- Pa2TeCl8 [C2/m]: r2SCAN shifted to the HSE06 gap + SOC refractive index at 589 nm (at 21° from a) 2.04, refractive index at 589 nm (along b) 2.04, refractive index at 589 nm (at 13° from c) 2.88
- Li2UPuN4 [I-4m2]: r2SCAN shifted to the HSE06 gap refractive index at 589 nm (across c) 3.36, refractive index at 589 nm (along c) 3.21
- Rb2MnI5 [I4mm]: r2SCAN+U+rVV10 shifted to the HSE06 gap refractive index at 589 nm (across c) 1.21, refractive index at 589 nm (along c) 1.73
- NaGdPd2F8 [I422]: r2SCAN shifted to the HSE06 gap refractive index at 589 nm (across c) 1.64, refractive index at 589 nm (along c) 1.72
- Rb2SrUSe4 [P2/m]: r2SCAN+rVV10 shifted to the HSE06 gap refractive index at 589 nm (at 42° from c) 2.08, refractive index at 589 nm (at 24° from a) 2.22, refractive index at 589 nm (along b) 2.26
- PaSBr3 [C2/m]: r2SCAN+rVV10 shifted to the HSE06 gap refractive index at 589 nm (at 59° from c) 2.40, refractive index at 589 nm (along b) 2.46, refractive index at 589 nm (at 16° from a) 2.88
- Cs2CeCo2O6 [R-3m]: r2SCAN+U shifted to the HSE06 gap refractive index at 589 nm (across c) 2.18, refractive index at 589 nm (along c) 1.85
- SbCl3F2 [I-4]: r2SCAN+rVV10 shifted to the HSE06 gap refractive index at 589 nm (across c) 1.73, refractive index at 589 nm (along c) 1.74
- BaZrN2 [P4/nmm]: r2SCAN shifted to the HSE06 gap refractive index at 589 nm (across c) 2.94, refractive index at 589 nm (along c) 2.83
- C11H21N3 [Cc]: r2SCAN+rVV10 shifted to the HSE06 gap refractive index at 589 nm (at 26° from c) 1.63, refractive index at 589 nm (along b) 1.66, refractive index at 589 nm (at 29° from a) 1.72
- Tl2ThSe3 [C2/m]: r2SCAN+rVV10 shifted to the HSE06 gap refractive index at 589 nm (nearly perpendicular to the ab plane) 3.07, refractive index at 589 nm (along b) 3.10, refractive index at 589 nm (at 4° from a) 3.11
- PdAu2F6 [P-1]: r2SCAN+rVV10 shifted to the HSE06 gap refractive index at 589 nm (at 44° from a) 1.92, refractive index at 589 nm (at 36° from b) 2.50, refractive index at 589 nm (at 32° from c) 3.67